Zr3InC2Bi [P3m1]
functional: r²SCAN
unit cell volume: 129.8 Å³
number of formula units Z: 1

YAgTi2O6 [Pmn21]
functional: SevenNet-0 (machine-learned potential)
unit cell volume (20 atoms): 231.0 Å³

TiWC2 [P63/mmc]
functional: r²SCAN
volume of the conventional unit cell (8 atoms): 80.88 Å³

Cu3Bi [P63/mmc]
functional: SG4
volume of the conventional unit cell (8 atoms): 124.5 Å³

GaAlNAs [P3m1]
functional: PET-OMat-S (machine-learned potential)
volume of the conventional unit cell (4 atoms): 68.19 Å³

Ba3Zn2O5 [P21/m]
functional: r2SCAN+rVV10
volume of the unit cell: 325.2 Å³
number of formula units Z: 2

YIr3B2 [P6/mmm]
functional: PBEsol
conventional cell volume: 79.14 Å³
number of atoms in the cell: 6

W2CrS4Se2 [P3m1]
functional: r2SCAN+rVV10
unit cell volume: 170.5 Å³
number of atoms in the cell: 9

Na2CuNiF6 [P21/c]
functional: r2SCAN+U
volume of the conventional unit cell (20 atoms): 228.4 Å³

Li5Cr2H13 [P1]
functional: r²SCAN
conventional cell volume: 170.4 Å³
number of formula units Z: 1

CdSe [R3m]
functional: PET-MAD-S 1.6 (machine-learned potential)
unit cell volume (hexagonal axes): 1039 Å³
number of atoms in the cell: 36

Fe3TeO6 [R3]
functional: r²SCAN
unit cell volume (hexagonal axes): 337.1 Å³
number of atoms in the cell: 30

CrO(OH) [P213]
functional: PBE+U
volume of the conventional unit cell (Z = 4): 123.7 Å³

La2Pt4SnSb3 [P-4m2]
functional: r²SCAN
volume of the unit cell: 228.6 Å³
number of atoms in the cell: 10
volume per atom: 22.86 Å³

K2W2O7 [Cmce]
functional: r²SCAN
unit cell volume: 1520 Å³
number of formula units Z: 8

HfN [P63mc]
functional: r²SCAN
unit cell volume (4 atoms): 58.30 Å³
volume per atom: 14.57 Å³

Rb2Cu2TiS4 [P42/mcm]
functional: r²SCAN
conventional cell volume (18 atoms): 415.6 Å³

BeCuAgGeTe4 [I-4]
functional: r2SCAN+SOC
volume of the conventional unit cell (16 atoms): 437.0 Å³

body-centered cubic Ni
functional: MEAM (force field)
cell volume: 21.82 Å³
number of atoms in the cell: 2

TiO2 [P3121]
functional: GFN1-xTB (tight binding)
volume of the conventional unit cell (Z = 3): 153.2 Å³
volume per atom: 17.02 Å³

CsInS2 [C2/c]
functional: r²SCAN
unit cell volume: 2074 Å³
number of atoms in the cell: 64

Lu4PtCd [F-43m]
functional: PBEsol
cell volume V: 2284 Å³
number of atoms in the cell: 96

Al2NP [P3m1]
functional: PET-MAD-S 1.6 (machine-learned potential)
unit cell volume (4 atoms): 59.59 Å³

NiZnGa4 [C2/m]
functional: MACE-MPA-0 (machine-learned potential)
volume of the conventional unit cell (12 atoms): 203.6 Å³
volume per atom: 16.97 Å³

CdHgSSe [R3m]
functional: PET-OMat-S (machine-learned potential)
unit cell volume (hexagonal axes): 341.2 Å³
number of formula units Z: 3

Al4Te2SeS [Cm]
functional: PET-OMAD-S+D3(BJ) (machine-learned potential)
conventional cell volume: 405.5 Å³
number of formula units Z: 2

KCuBr2F [P21/m]
functional: r2SCAN+rVV10
unit-cell volume: 228.1 Å³
number of atoms in the cell: 10

C10H10Br2CdN2S2 [Fdd2]
functional: r2SCAN+rVV10
unit-cell volume: 2873 Å³
number of atoms in the cell: 216
volume per atom: 13.30 Å³

AlPO2S2 [P1]
functional: HSE06
unit cell volume (6 atoms): 117.7 Å³

NiSbO2Cl [P21/m]
functional: r2SCAN+U+rVV10
unit cell volume: 156.1 Å³
number of atoms in the cell: 10
volume per atom: 15.61 Å³

V3Si2O8 [Cmce]
functional: r²SCAN
unit cell volume (Z = 4): 520.0 Å³

I [P2/c]
functional: LDA
unit cell volume (4 atoms): 152.4 Å³
volume per atom: 38.09 Å³